beta-HgS (F-43m): theory against experiment

Lattice constant a. Calculations give 5.938 Å with DFT (r2SCAN), 5.911 Å with PBE+D3(BJ), 5.908 Å with r2SCAN+D3(BJ), 6.006 Å with DFT-PBE, 5.889 Å with DFT-PBEsol and 5.824 Å with DFT (LDA). Experiment gives 5.854 Å (β, zinc blende, 298 K) and 5.85 Å (cF8).

Formation energy. Calculations give -0.189 eV/atom with PET-OMAD-S (machine-learned potential), -0.176 eV/atom with DFT-PBEsol, -0.21 eV/atom with DFT (r2SCAN), -0.159 eV/atom with r2SCAN-L, -0.247 eV/atom with hybrid DFT (HSE06), -0.283 eV/atom with AM05, -0.136 eV/atom with MACE-MPA-0 (machine-learned potential), -0.11 eV/atom with B3LYP, -0.227 eV/atom with PET-MAD-S 1.6 (machine-learned potential), -0.171 eV/atom with DFT-PBE, -0.194 eV/atom with PET-OMat-S+D3(BJ) (machine-learned potential), -0.289 eV/atom with DFT (LDA), -0.205 eV/atom with WC and -0.271 eV/atom with rSCAN. Experiment gives -53.6 kJ/mol, or -0.278 eV/atom (formation enthalpy, black, cubic), -53.56 kJ/mol, or -0.2776 eV/atom (formation enthalpy, black, 298 K), -54 kJ/mol, or -0.28 eV/atom (formation enthalpy, black, cubic, 298 K) and -54.01 kJ/mol, or -0.2799 eV/atom (formation enthalpy, black, 298 K).

Heat capacity at 300 K. Calculations give 47.2 J/(K mol HgS) with PBEsol, quasi-harmonic to first order, at constant pressure, with the electrons' part, if any, 47.56 J/(K mol HgS) with DFT-PBE and 47 J/(K mol HgS) with DFT-PBEsol. Measurements give 48.8 J/(mol K) (heat capacity, sphalerite, 300 K), 11.1 cal/(mol K) (heat capacity, black, 298 K) and 48.54 J/(mol K) (heat capacity, metacinnabar, 298 K).